Simulation summary

r²SCAN with HSE06 band edges predicts that Ca on the Ge site in titanite-type CaGe2O5 in C2/c, no. 15 (site 4a at 0 0 0) has a transition level above valence band (-1/-2) of 2.00 eV and a transition level below conduction band (-1/-2) of 2.63 eV.

r²SCAN with HSE06 band edges gives N on the Si site in alpha-calcium silicon nitride (site 8c at 0.23 0.52 0.81) (remark: further charges may be stable) a transition level above valence band (+1/-1) of 1.81 eV, a transition level below conduction band (+1/-1) of 2.93 eV, a transition level above valence band (-1/-2) of 2.59 eV, a transition level below conduction band (-1/-2) of 2.15 eV, a transition level above valence band (-2/-3) of 3.04 eV and a transition level below conduction band (-2/-3) of 1.71 eV.

DD-RSH-CAM gives a F dopant on an O site in α-lead(II) oxide in P4/nmm, no. 129 (remark: further charges may be stable) a transition level above valence band (+1/0) of 2.35 eV and a transition level below conduction band (+1/0) of 0.02 eV.

r²SCAN with HSE06 band edges gives a Fe dopant on a Zn site in 4H-zinc sulphide (site 2a at 0 0 0) a transition level above valence band (+1/0) of 1.09 eV, a transition level below conduction band (+1/0) of 2.31 eV, a transition level above valence band (0/-1) of 2.88 eV and a transition level below conduction band (0/-1) of 0.52 eV. When ZnS (phase not stated) is measured, the defect level above the valence band is 2.01 eV (for Fe, donor (0/+), substitutional on cation site) and the defect level above the valence band is 1.75 eV (for Fe, single donor (0/+)).

HSE06 predicts that the Al self-interstitial in AlLiK2H6 in R-3m, no. 166 has a transition level above valence band (+1/0) of 3.04 eV, a transition level below conduction band (+1/0) of 0.65 eV, a transition level above valence band (0/-1) of 3.19 eV and a transition level below conduction band (0/-1) of 0.50 eV.

r²SCAN with HSE06 band edges predicts that a Zn dopant on a Mg site in MgCN2 (magnesium cyanamide) in R-3m, no. 166 has a transition level above valence band (0/-1) of 4.72 eV, a transition level below conduction band (0/-1) of 0.37 eV, a transition level above valence band (-1/-2) of 4.91 eV and a transition level below conduction band (-1/-2) of 0.17 eV.

r²SCAN+rVV10 with HSE06 band edges gives a Cr dopant on a vanadium site in V2O5 (vanadium(V) oxide) in Pnma, no. 62 (site 4c at 0.37 0.25 0.02) (remark: further charges may be stable) a transition level above valence band (+1/0) of 1.60 eV and a transition level below conduction band (+1/0) of 1.96 eV.

HSE06 predicts that a missing O atom in Al4B6O15 in R3, no. 146 (site 9b at 0.07 0.68 0.26) (remark: further charges may be stable) has a transition level above valence band (+2/0) of 3.38 eV, a transition level below conduction band (+2/0) of 4.38 eV, a transition level above valence band (0/-2) of 7.00 eV and a transition level below conduction band (0/-2) of 0.77 eV.

r²SCAN with HSE06 band edges gives N on Se's site in Cu2SiSeS2 in Imm2 a transition level above valence band (0/-1) of 0.06 eV and a transition level below conduction band (0/-1) of 1.21 eV.

r²SCAN with HSE06 band edges gives a Cl dopant on an O site in In3P2O8 in I-43d, no. 220 (site 48e at 0.04 0.38 0.13) a transition level above valence band (+1/-1) of 2.89 eV and a transition level below conduction band (+1/-1) of 1.59 eV.

HSE06 predicts that an Al dopant on a C site in Y4C7 in P21/c, no. 14 (site 4e at 0.3 0.65 0.24) has a transition level above valence band (0/-1) of 0.21 eV and a transition level below conduction band (0/-1) of 0.97 eV.

HSE06 gives a missing vanadium atom in brannerite-type magnesium metavanadate a transition level above valence band (+2/+1) of 1.32 eV, a transition level below conduction band (+2/+1) of 2.84 eV, a transition level above valence band (+1/0) of 1.64 eV, a transition level below conduction band (+1/0) of 2.52 eV, a transition level above valence band (0/-1) of 1.94 eV and a transition level below conduction band (0/-1) of 2.22 eV.

r²SCAN+rVV10 with HSE06 band edges gives a Li dopant on a Cd site in ordered Mg0.25Cd0.5Zn0.25Se in I-4, no. 82 (site 2c at 0 0.5 0.25) (remark: further charges may be stable) a transition level above valence band (0/-1) of 0.38 eV and a transition level below conduction band (0/-1) of 1.84 eV.

r²SCAN with HSE06 band edges gives interstitial O in SrHfO3 in Pnma (remark: further charges may be stable) a transition level above valence band (+2/+1) of 0.21 eV, a transition level below conduction band (+2/+1) of 5.65 eV, a transition level above valence band (+1/0) of 0.81 eV, a transition level below conduction band (+1/0) of 5.04 eV, a transition level above valence band (0/-2) of 2.74 eV and a transition level below conduction band (0/-2) of 3.12 eV.

HSE06 predicts that Nb on the Cu site in NbCuO3 in C2/m, no. 12 (site 4g at 0 0.15 0) (remark: further charges may be stable) has a transition level above valence band (+4/+3) of 0.19 eV, a transition level below conduction band (+4/+3) of 2.02 eV, a transition level above valence band (+3/+2) of 1.41 eV and a transition level below conduction band (+3/+2) of 0.79 eV.

DD-RSH-CAM gives P vacancy in Mg2Si2AsP3 in C2 (site 4c at 0.25 0.26 0.71) a transition level above valence band (0/-1) of 1.45 eV and a transition level below conduction band (0/-1) of 0.64 eV.

r²SCAN+rVV10 with HSE06 band edges gives a missing Te atom in InBi3Te6 in R3m, no. 160 (site 3a at 0 0 0.2) (remark: further charges may be stable) a transition level above valence band (+2/0) of 0.48 eV and a transition level below conduction band (+2/0) of 0.01 eV.

r²SCAN with HSE06 band edges gives F on O's site in Ba2HfTiO6 in P4mm (site 1b at 0.5 0.5 0.96) (remark: further charges may be stable) a transition level above valence band (+1/0) of 3.48 eV and a transition level below conduction band (+1/0) of 0.58 eV.

r²SCAN with HSE06 band edges gives a missing Si atom in HP-clinoenstatite magnesium metasilicate a transition level above valence band (+2/+1) of 0.64 eV, a transition level below conduction band (+2/+1) of 6.00 eV, a transition level above valence band (+1/0) of 1.52 eV, a transition level below conduction band (+1/0) of 5.11 eV, a transition level above valence band (0/-1) of 2.65 eV and a transition level below conduction band (0/-1) of 3.99 eV.

HSE06 predicts that Pb on Bi's site in BiMgVO5 in P21/c (remark: further charges may be stable) has a transition level above valence band (+1/-1) of 1.22 eV and a transition level below conduction band (+1/-1) of 3.18 eV.

HSE06 gives Te on As's site in zinc-blende InAs in F-43m a transition level above valence band (+1/0) of 0.43 eV and a transition level below conduction band (+1/0) of 0.00 eV.

DD-RSH-CAM predicts that the Se self-interstitial in La2O2Se (lanthanum oxyselenide) in P-3m1, no. 164 has a transition level above valence band (0/-2) of 1.88 eV and a transition level below conduction band (0/-2) of 2.05 eV.

HSE06 gives a N dopant on a Te site paired with a N dopant on a Te site in ZnTe (zinc telluride) (remark: the host may rearrange around N_Te–N_Te(+2)) a transition level above valence band (+2/-2) of 0.74 eV and a transition level below conduction band (+2/-2) of 1.50 eV.

HSE06 gives a F dopant on an O site in paracelsian-type Ga2SrSi2O8 (site 4e at 0.27 0.64 0.01) a transition level above valence band (+1/-1) of 4.58 eV and a transition level below conduction band (+1/-1) of 1.39 eV.